Calculated properties

## K2CaCdAs2 [P-4m2]
r2SCAN+rVV10 shifted to the HSE06 gap results
calculated absorption threshold measured from the band-gap energy: 0.07 eV
threshold energy for direct absorption of 10 per micrometer: 2.43 eV
α_dir(589 nm): 6.6 per μm
photovoltaic efficiency limit of a 0.5 μm film from direct optical transitions: 30.2 %

## orthorhombic CuMg14NiO16 [Pmmm]
r2SCAN+U shifted to the HSE06 gap results
calculated absorption threshold measured from the band-gap energy: 0.00 eV
threshold energy for direct absorption of 10 per micrometer: 2.78 eV
α_dir(589 nm): 0.00 per μm
photovoltaic efficiency limit of a 0.5 μm film from direct optical transitions: 7.8 %